Computed values

| compound | space group | method | remark | result |
|---|---|---|---|---|
| Mg2MoO4 | P4122 | r2SCAN+U and HSE06 | signs depend on the cell's orientation | piezoelectric matrix element d14 (strain-charge form) 0.6 pC/N |
| TeSe | P1 | r2SCAN+rVV10 and r2SCAN | signs depend on the cell's orientation | piezoelectric matrix element d21 (strain-charge form) -4.3 pC/N; piezoelectric matrix element d22 (strain-charge form) 19.4 pC/N; piezoelectric matrix element d23 (strain-charge form) -2.4 pC/N; piezoelectric matrix element d24 (strain-charge form) 1.6 pC/N; piezoelectric matrix element d25 (strain-charge form) -37.1 pC/N; piezoelectric matrix element d26 (strain-charge form) 95.0 pC/N |
| Nb3Sc11O24 | P1 | DFT-r2SCAN | signs depend on the cell's orientation | piezoelectric matrix element d11 (strain-charge form) -0.5 pC/N; piezoelectric matrix element d12 (strain-charge form) 0.3 pC/N; piezoelectric matrix element d13 (strain-charge form) 0.6 pC/N; piezoelectric matrix element d14 (strain-charge form) -4.6 pC/N; piezoelectric matrix element d15 (strain-charge form) -0.4 pC/N; piezoelectric matrix element d16 (strain-charge form) 1.9 pC/N |
| Al2CaSiN4 | Pmn21 | DFT-r2SCAN | signs depend on the cell's orientation | piezoelectric matrix element d15 (strain-charge form) 3.3 pC/N; piezoelectric matrix element d24 (strain-charge form) 9.1 pC/N; piezoelectric matrix element d31 (strain-charge form) 2.8 pC/N; piezoelectric matrix element d32 (strain-charge form) 1.6 pC/N; piezoelectric matrix element d33 (strain-charge form) -4.3 pC/N |
| Yb4OCl6 | P63mc | DFT-r2SCAN | signs depend on the cell's orientation | piezoelectric matrix element d15 (strain-charge form) 2.9 pC/N; piezoelectric matrix element d31 (strain-charge form) 0.9 pC/N; piezoelectric matrix element d33 (strain-charge form) -2.1 pC/N |
| V3SnO8 | P1 | PBEsol+U | signs depend on the cell's orientation | piezoelectric matrix element d31 (strain-charge form) 2.2 pC/N; piezoelectric matrix element d32 (strain-charge form) -1.7 pC/N; piezoelectric matrix element d33 (strain-charge form) -3.7 pC/N; piezoelectric matrix element d34 (strain-charge form) -2.6 pC/N; piezoelectric matrix element d35 (strain-charge form) 2.1 pC/N; piezoelectric matrix element d36 (strain-charge form) -3.2 pC/N |
| Ba2SnOF6 | Cc | DFT-r2SCAN | signs depend on the cell's orientation | piezoelectric matrix element d31 (strain-charge form) -1.0 pC/N; piezoelectric matrix element d32 (strain-charge form) -1.2 pC/N; piezoelectric matrix element d33 (strain-charge form) 0.6 pC/N; piezoelectric matrix element d35 (strain-charge form) -2.8 pC/N |
| KIO2F2 | Pca21 | DFT-r2SCAN | signs depend on the cell's orientation | piezoelectric matrix element d15 (strain-charge form) 20.4 pC/N; piezoelectric matrix element d24 (strain-charge form) 10.7 pC/N; piezoelectric matrix element d31 (strain-charge form) 2.7 pC/N; piezoelectric matrix element d32 (strain-charge form) -14.9 pC/N; piezoelectric matrix element d33 (strain-charge form) 24.9 pC/N |
| ZnCoFe4O8 | F-43m | r2SCAN+U and HSE06 | signs depend on the cell's orientation | piezoelectric matrix element d14 (strain-charge form) -0.2 pC/N |
| WBa2O3F4 | Cc | DFT-r2SCAN | signs depend on the cell's orientation | piezoelectric matrix element d11 (strain-charge form) 4.1 pC/N; piezoelectric matrix element d12 (strain-charge form) 1.8 pC/N; piezoelectric matrix element d13 (strain-charge form) -4.4 pC/N; piezoelectric matrix element d15 (strain-charge form) 7.0 pC/N; piezoelectric matrix element d24 (strain-charge form) 0.6 pC/N; piezoelectric matrix element d26 (strain-charge form) -2.1 pC/N |
| CaSi7N10 | Pc | DFT-r2SCAN | signs depend on the cell's orientation | piezoelectric matrix element d31 (strain-charge form) 15.0 pC/N; piezoelectric matrix element d32 (strain-charge form) -9.5 pC/N; piezoelectric matrix element d33 (strain-charge form) -1.2 pC/N; piezoelectric matrix element d35 (strain-charge form) 9.8 pC/N |
| Co3MnTe4 | P-43m | r2SCAN+U and PBEsol+U | signs depend on the cell's orientation | piezoelectric matrix element d14 (strain-charge form) -13.8 pC/N |
| Be2GeSiN4 | I-4 | DFT-r2SCAN | signs depend on the cell's orientation | piezoelectric matrix element d14 (strain-charge form) 0.4 pC/N; piezoelectric matrix element d15 (strain-charge form) -0.2 pC/N; piezoelectric matrix element d31 (strain-charge form) -0.2 pC/N; piezoelectric matrix element d36 (strain-charge form) 0.1 pC/N |
| chalcopyrite AlGaAs2 | I-42d | DFT-r2SCAN | signs depend on the cell's orientation | piezoelectric matrix element d14 (strain-charge form) -2.5 pC/N; piezoelectric matrix element d36 (strain-charge form) -2.6 pC/N |
| K7TaAs4 | Pmn21 | r2SCAN+rVV10 and r2SCAN | signs depend on the cell's orientation | piezoelectric matrix element d15 (strain-charge form) -5.0 pC/N; piezoelectric matrix element d24 (strain-charge form) 6.6 pC/N; piezoelectric matrix element d31 (strain-charge form) -1.0 pC/N; piezoelectric matrix element d32 (strain-charge form) 7.7 pC/N; piezoelectric matrix element d33 (strain-charge form) -12.7 pC/N |
| CuBC4N4 | P-43m | DFT-r2SCAN | signs depend on the cell's orientation | piezoelectric matrix element d14 (strain-charge form) -10.1 pC/N |